Formula; Space group; Method; Conventional cell volume [Å³]; Number of formula units Z
VK2Br6; C2/m, #12; HSE06 hybrid DFT; 579.1; 2